Calculated properties

HSE12s run on AuCoP (space group F-43m) finished: unit cell volume = 193.4 Å³, number of formula units Z = 4
DFT-HSE06 run on Zr4Pt2CN (space group P-3m1) finished: conventional cell volume (Z = 1) = 127.2 Å³
HSEsol run on Rb2AgTaS4 (space group Fddd) finished: unit-cell volume = 1883 Å³, number of atoms in the cell = 64
PET-OMAD-S (machine-learned potential) run on ZnTi (space group P4/nmm) finished: unit cell volume = 60.32 Å³, number of formula units Z = 2
r²SCAN+rVV10 run on Zr2HTe (space group P4/nmm) finished: volume of the unit cell (Z = 2) = 151.5 Å³
DFT-HSE06 run on Mg3Zn3S2Te4 (space group P1) finished: volume of the unit cell = 331.6 Å³, number of atoms in the cell = 12, volume per atom = 27.63 Å³
DFT-r2SCAN run on PuIr2Si2 (space group P4/nmm) finished: unit cell volume = 168.1 Å³, number of atoms in the cell = 10
rVV10 run on Janus SnSSe finished: unit cell volume (3 atoms) = 75.93 Å³, volume per atom = 25.31 Å³